DFT results

Calculations on the Ca-Au-Ga compound Ca2Au3Ga (R-3m) with BEEF-vdW yield a volume of the conventional unit cell (hexagonal axes) of 398.6 Å³ and a number of formula units Z of 3. With PET-OMAD-S (machine-learned potential), we obtain for the Al-Ga compound Al5Ga (C2) a volume of the conventional unit cell (24 atoms) of 541.5 Å³. With r²SCANh, we obtain for SnCu2SiS4 (P3_121) a volume of the conventional unit cell of 484.6 Å³, a number of atoms in the cell of 24 and a volume per atom of 20.19 Å³. With r2SCAN meta-GGA, we obtain for strontium gallium niobium oxide (Sr2GaNbO6) (Fm-3m) a volume of the conventional unit cell of 493.6 Å³, a number of atoms in the cell of 40 and a volume per atom of 12.34 Å³. With SevenNet-0 (machine-learned potential), we obtain for zinc chromium oxide (ZnCrO3) (R-3) a volume of the conventional unit cell (hexagonal axes) of 312.3 Å³, a number of atoms in the cell of 30 and a volume per atom of 10.41 Å³. Calculations on BaSO3 (P21/m) with HSE06 hybrid DFT yield a volume of the conventional unit cell of 165.4 Å³ and a number of atoms in the cell of 10. Calculations on sodium platinum vanadium oxide (NaPtVO5) (C2/c) with r2SCAN meta-GGA yield a volume of the conventional unit cell (32 atoms) of 392.3 Å³. Calculations on tantalum nickel selenide (Ta2Ni3Se8) (Pbam) with r²SCAN+rVV10 yield a volume of the conventional unit cell of 538.5 Å³ and a number of formula units Z of 2. Calculations on PdK4P2S8 (P-1) with r²SCAN+rVV10 yield a volume of the conventional unit cell (15 atoms) of 379.7 Å³. With r2SCAN meta-GGA, we obtain for Mg2V2O7 (P-31m) a volume of the conventional unit cell of 155.0 Å³ and a number of atoms in the cell of 11. With r2SCAN meta-GGA, we obtain for the Sc-Cu-Au-Zn compound ScCuAuZn (F-43m) a volume of the conventional unit cell (Z = 4) of 255.7 Å³. With DFT (PBEsol), we obtain for SrAg2GeS4 (Pmn21) a volume of the conventional unit cell of 375.5 Å³ and a number of formula units Z of 2. Calculations on orthorhombic Cu2GeSe3 (Imm2) with DFT-LDA yield a volume of the conventional unit cell (12 atoms) of 255.9 Å³. Calculations on scandium indium oxide (Sc3InO6) (R3) with r2SCAN meta-GGA yield a volume of the conventional unit cell (hexagonal axes) of 358.5 Å³ and a number of formula units Z of 3. With GAM, we obtain for the Ti-Nb-Co-Al compound TiNbCo4Al2 (Pmm2) a volume of the conventional unit cell (Z = 1) of 103.4 Å³. With r²SCAN+rVV10, we obtain for K6ICl5 (C2/m) a volume of the conventional unit cell (24 atoms) of 777.1 Å³. With DFT (PBEsol), we obtain for the Sr-La-Hg compound SrLa2Hg3 (P4/mmm) a volume of the conventional unit cell (Z = 1) of 174.0 Å³. Calculations on Ca2Cs2PSb (P4mm) with r2SCAN meta-GGA yield a volume of the conventional unit cell (6 atoms) of 236.1 Å³. Calculations on the Pd-Ni compound Pd3Ni7 (C2/m) with EAM (force field) yield a volume of the conventional unit cell (20 atoms) of 245.0 Å³. Calculations on In6PSb5 (C222) with PBE0 yield a volume of the conventional unit cell of 796.7 Å³ and a number of formula units Z of 2. Calculations on barium strontium germanide (BaSrGe6) (P-6m2) with r2SCAN meta-GGA yield a volume of the conventional unit cell of 199.3 Å³ and a number of formula units Z of 1. With SCAN, we obtain for EuGe2-type SrGe2 a volume of the conventional unit cell (Z = 1) of 75.12 Å³ and a volume per atom of 25.04 Å³. Calculations on Heusler Co2MnSi with MACE-MPA-0 (machine-learned potential) yield a volume of the conventional unit cell (Z = 4) of 176.2 Å³. Calculations on zirconium chloride (ZrCl4) (P2/c) with SevenNet-l3i5+D3(BJ) (machine-learned potential) yield a volume of the conventional unit cell of 276.6 Å³, a number of formula units Z of 2 and a volume per atom of 27.66 Å³.